* UHfN2 (I41/amd), neutral N monovacancy, N-rich growth conditions: r2SCAN ΔEf 4.1 eV
* niobium diphosphide (NbP2) (C2/m), conduction-band electrons: r²SCAN+SOC (remark: The undoped crystal's own electrons and holes change the coefficient by 10 μV/K or more up to 10²⁰ per cm³ at 300 K, up to 10²⁰ at 600 K and up to 10²⁰ at 900 K, and the second set's often at heavier doping and lower temperature too. Those values, of which some even have their sign reversed, hang on the overlap, and on giving electrons and holes the same relaxation time. r2SCAN can close a real gap. HSE06 gives these bands no gap) thermopower at 900 K for a doping level of 1e+18 cm⁻³ -3 uV/K, thermopower at 900 K for a doping level of 1e+19 cm⁻³ -5 uV/K, thermopower at 900 K for a doping level of 1e+20 cm⁻³ -27 uV/K, thermopower at 900 K for a doping level of 1e+21 cm⁻³ -72 uV/K
* PtBiS (P213): PBEsol formation energy -0.3 eV/atom
* CaScZn2Ge2 (P-3m1): MACE-MPA-0 (machine-learned potential) (remark: without LO-TO splitting) ω_max(Γ) 238 cm⁻¹
* CrPt6Au (P4/mmm), in the ferromagnetic phase: r2SCAN density of states N(E) averaged over approximately EF ± 0.4 eV 1.067 states/eV per atom, spin polarisation in the vicinity of the Fermi level 26.94 %, maximum spin magnetic moment on a single atom 2.993 μ_B
* SrZnGa2Ge (Imm2): r2SCAN average interband dielectric loss factor ε″ over the 800–2500 nm band 22
* CaLaGe3 (Fmmm): r2SCAN formation energy -0.8 eV/atom
* MgCdSe2 (P-4m2), temperature: 300: r2SCAN lattice thermal conductivity κL in the c direction at room temperature from the phonon BTE with the r2SCAN functional 6.66 W m⁻¹ K⁻¹
* Pb4SSe2Te (Cmmm): PBEsol lowest zone-center optical phonon frequency (negative if imaginary) 31.15 cm⁻¹
* silicon carbide (SiC) (P42/mnm), ε_biax = +0.8% in the (001) plane: HSE06 computed band gap Eg 3.0 eV [measured: unstrained SiC (4H, P63mc): band gap = 3.26 eV (indirect)]
* In5GaP3As3 (Pm), Cd on the In site (site 2 of 5), 1 of 10 replaced: PBEsol (remark: doubtful) total spin magnetic moment of the cell 0.326 μ_B, maximum spin magnetic moment on a single atom 0.048 μ_B
* C2H10N2Nd2O16S4 (P-1): r²SCAN+rVV10 C44 15.4 GPa, C55 23.4 GPa, C66 27.6 GPa, C14 5.4 GPa, C15 -6.4 GPa, C16 2.8 GPa